Computed values

Tl2MnI2Br2 in #12 / r2SCAN+U+rVV10 shifted to the HSE06 gap / static refractive index n(0): 2.22 / electronic dielectric constant: 4.94 / index of refraction at 589 nm: 2.34 / long-wavelength birefringence: 0.064 / birefringence Δn at 589 nm: 0.080 / reciprocal dispersive power: 14
Rb2PbZnCl6 in #148 / r2SCAN+rVV10 shifted to the HSE06 gap / static refractive index n(0): 1.85 / electronic dielectric constant: 3.43 / index of refraction at 589 nm: 1.90 / long-wavelength birefringence: 0.025 / birefringence Δn at 589 nm: 0.028 / reciprocal dispersive power: 23
CsBaZnF6 in #74 / r2SCAN shifted to the HSE06 gap / static refractive index n(0): 1.65 / electronic dielectric constant: 2.72 / index of refraction at 589 nm: 1.83 / long-wavelength birefringence: 0.251 / birefringence Δn at 589 nm: 0.511 / lowest photon energy with direct absorption coefficient α_dir ≥ 1 μm⁻¹: 1.78 eV
calcium pentafluoroaluminate in #19 / r2SCAN shifted to the HSE06 gap / static refractive index n(0): 1.42 / electronic dielectric constant: 2.02 / index of refraction at 589 nm: 1.42 / long-wavelength birefringence: 0.003 / birefringence Δn at 589 nm: 0.003 / reciprocal dispersive power: 120
Na2PtO2 in #71 / r2SCAN shifted to the HSE06 gap / static refractive index n(0): 2.06 / electronic dielectric constant: 4.26 / index of refraction at 589 nm: 2.15 / long-wavelength birefringence: 0.169 / birefringence Δn at 589 nm: 0.184 / reciprocal dispersive power: 17
NdSmGeI2 in #156 / r2SCAN+rVV10 shifted to the HSE06 gap / static refractive index n(0): 3.62 / electronic dielectric constant: 13.1 / index of refraction at 589 nm: 2.35 / long-wavelength birefringence: 1.082 / birefringence Δn at 589 nm: 1.314 / lowest photon energy with direct absorption coefficient α_dir ≥ 1 μm⁻¹: 0.72 eV
C14H13Cl2NO3 in #2 / r2SCAN+rVV10 shifted to the HSE06 gap / static refractive index n(0): 1.76 / electronic dielectric constant: 3.11 / index of refraction at 589 nm: 1.82 / long-wavelength birefringence: 0.327 / birefringence Δn at 589 nm: 0.385 / reciprocal dispersive power: 16
LiBaAgS2 in #67 / r2SCAN shifted to the HSE06 gap / static refractive index n(0): 2.35 / electronic dielectric constant: 5.54 / index of refraction at 589 nm: 2.52 / long-wavelength birefringence: 0.034 / birefringence Δn at 589 nm: 0.054 / lowest photon energy with direct absorption coefficient α_dir ≥ 1 μm⁻¹: 2.46 eV